First-principles data

## Ca₃IrAl₃Si₂, slab model of the (10-10) surface, around 12 Å in thickness, indices relative to the ordered structure's axes
r²SCAN results
density of states within about 0.2 eV of the Fermi energy: 0.576 states/eV per atom

## HfNiGa (P-62m, hexagonal)
r²SCAN results
Im ε_inter at ħω = 3 eV: 18
Im ε_inter at ħω = 5 eV: 10

## YZrP2 (P4/mmm)
r²SCAN results
volumetric mass density: 4.92 g/cc
formation energy with respect to competing phases: 67 meV per atom
atomization energy per atom: 5.80 eV/atom
electronic density of states at the Fermi level N(EF): 0.32 per eV per atom

## CaMg₁₄TiO₁₆ (Pmmm, orthorhombic)
r²SCAN+U results
E above hull: 70 meV per atom
volumetric mass density: 3.64 g/cc

## CsBiN (C2/m)
HSE06 results
remark: doubtful: it relaxed to a cell whose proportions differ from the given one's by over 8%
calculated band-gap energy: 0.00 eV

## Hf₂PdZn (Fm-3m, cubic)
WC results
calculated band-gap energy: 0.00 eV

## RbLuZnSe₃ (Cmcm, orthorhombic)
r²SCAN+rVV10 shifted to the HSE06 gap results
threshold energy for direct absorption of 1 per micrometer: 3.26 eV
calculated energy difference ΔE (absorption onset minus band gap): 0.17 eV
threshold energy for direct absorption of 10 per micrometer: 3.84 eV
α_dir(589 nm): 0.00 per μm
ideal solar cell efficiency η (thickness L = 0.5 μm, direct absorption): 2.3 %

## La₃In₅O₁₂ (Ia-3d, cubic)
r²SCAN results
principal EFG component Vzz at the La site: 5.52 ×10²¹ V/m²
(Vxx − Vyy)/Vzz at the La site: 0.28
absolute value of the nuclear quadrupole coupling constant of lanthanum: 27.5 MHz
max. NQR freq. (La): 5.85 MHz
principal EFG component Vzz at the O site: 5.72 ×10²¹ V/m²
(Vxx − Vyy)/Vzz at the O site: 0.71

## P₂O₅ (P6₃/mmc, hexagonal)
HSE06+D3 results
electron effective mass: 0.58 mₑ

## CuBiSeTe (R-3m), sheet, 2 layers
LDA results
surface electron affinity: 4.84 eV

## Ra2Fe2OSe2F2 (I4/mmm)
r²SCAN results
V/N: 20.2 A^3/atom

## MgZnS₂(010) surface (Pnma, orthorhombic), d_slab = 3.7 Å
PBEsol results
remark: doubtful: the cells may differ in a second way, such as a distortion that only some of them made, so their differences needn't come from the stated change
VBM depth below vacuum: 6.47 eV

## GdCuOSe (P4/nmm, tetragonal)
r²SCAN results
electron DOS mass mde: 0.30 mₑ
effective conduction band density of states (300 K): 4.1e+18 cm⁻³
energy separation to the next conduction band of the same spin: 0.20 eV
valence-band hole effective mass: 0.86 mₑ
mdh*: 2.3 mₑ
valence-band effective DOS at 300 K: 8.8e+19 cm⁻³

## Zn3TeO6 (R3)
r²SCAN results
Fröhlich coupling constant α for electrons: 1.36
electron polaron binding energy: 82 meV
m*_pol (electron): 0.34 mₑ
Fröhlich α (holes): 4.58
polaron binding energy for holes: 290 meV
hole polaron effective mass: 9.0 mₑ

## Fr₂Mn₂BrCl₅ (Amm2, orthorhombic)
HSE06 results
remark: not the ground state
unit-cell edge length a: 6.383 Å
lattice parameter b: 7.610 Å
cell parameter along the c axis: 13.16 Å
volumetric mass density: 4.225 g/cc
mean nearest-neighbor separation: 2.807 Å
mean interatomic distance between manganese and its 6 nearest neighbouring atoms: 2.574 Å

## Ge-III
r²SCAN + SOC results
remark: The undoped crystal's own electrons and holes change the coefficient by 10 μV/K or more up to 10¹⁸ per cm³ at 600 K and up to 10¹⁹ at 900 K, and the second set's often at heavier doping and lower temperature too. Those values hang on the gap, and on giving electrons and holes the same relaxation time. r2SCAN usually makes a gap too narrow. HSE06 gives these bands a gap of 0.93 eV
σaa/τ at zero doping and T = 600 K: 0.016 ×10¹⁸ per Ω m s
σaa/τ at zero doping and T = 900 K: 0.27 ×10¹⁸ per Ω m s
undoped conductivity σ along lattice vector c divided by scattering time τ at 600 K: 0.010 ×10¹⁸ per Ω m s
undoped conductivity σ along lattice vector c divided by scattering time τ at 900 K: 0.19 ×10¹⁸ per Ω m s

## NbIrTiAl (F-43m, cubic)
HSE06 results
remark: not the ground state
elastic tensor component C44: 117.2 GPa
highest spin moment of any atom: 1.794 μ_B
Poisson's ratio νH in the Hill approximation: 0.279
polycrystalline longitudinal sound velocity: 5.885 km s⁻¹
transverse wave speed cT in a polycrystalline solid: 3.260 km s⁻¹
Debye temperature (elastic): 432.8 K

## C₁₃H₈AgF₃N₄O₃S₂ (P-1, triclinic)
HSE06 results
calculated smallest direct band-gap energy Eg,dir: 2.83 eV
calculated electronic band gap Eg with SOC included: 2.81 eV

## LiCu₃S₂ (Pn-3m, cubic)
r²SCAN results
electronic part of the relative permittivity at the r²SCAN level: 11.93

## SrPd₂Ge₂ (I4/mmm, tetragonal)
r²SCAN results
total magnetic moment per atom: 0.00 μB per atom

## Mo₀.₇₅W₀.₂₅Te₂/ZrS₂ vdW heterojunction
HSE06 with r²SCAN's spin-orbit shift results
remark: unreliable, as it has next to no gap
calculated Eg(bottom layer): 1.98 eV
calculated Eg(top layer): 1.33 eV

## LaYO₃ (R-3, rhombohedral)
HSE06 results
highest phonon frequency at q = 0 for the cell used in the calculation: 560.5 cm⁻¹

## TaBrCl₄ (P-1, triclinic)
r²SCAN+rVV10 results
formation energy: -1.53 eV/atom

## SnSi3 (P-3)
r²SCAN results
remark: the magnetic order is undecided
largest atom-resolved magnetic moment: 0.10 μ_B
magnetic polarization J: 0.01 T
absolute DOS spin polarization at EF: 28 %

## W₈Al₃Ga (Immm, orthorhombic)
PBEsol results
remark: doubtful: the average over energy may be far from the value at the Fermi level itself, and can even change the other way
density of states within about 0.4 eV of the Fermi energy: 0.636 states/eV per atom

## orthorhombic perovskite ScAlO₃
r²SCAN results
shortest Al–O bond length: 1.88 Å
shortest Sc–O bond length: 2.06 Å

## MgAu5Te (P4/mmm)
r²SCAN results
mean Bader charge on magnesium atoms: 1.66 e
mean Bader charge on gold atoms: -0.37 e
mean Bader charge on tellurium atoms: 0.17 e

## Nd₃BeCrS₇ (P6₃, hexagonal), T = 300 K
r²SCAN results
κ-weighted median phonon group velocity for transport along the least conductive direction: 1.8 km s⁻¹
median heat-carrier lifetime in the least thermally conductive direction: 21 ps

## PaSnSe₃ (P2₁/m, monoclinic)
r²SCAN+rVV10 results
mh* (10° from c): 3.7 mₑ
effective mass of holes at 10° to the bc-plane normal: 22 mₑ
effective hole mass parallel to b: 29 mₑ

## Ti4Ta2C3P3 (C2/c)
r²SCAN results
titanium 3d density of states at the Fermi energy per eV per titanium atom: 0.52
tantalum 5d density of states at the Fermi energy per eV per tantalum atom: 0.39
carbon 2p density of states at the Fermi energy per eV per carbon atom: 0.059
phosphorus 3p density of states at the Fermi energy per eV per phosphorus atom: 0.11

## C3H16F7N (P63)
r²SCAN+rVV10 results
effective hole mass along the crystallographic c axis: 3.2 mₑ

## Ti₃RhIr₂Ga₃ (P-62m, hexagonal)
r²SCAN results
real part of the relative permittivity at 633 nm: 13
ε″(633 nm): 34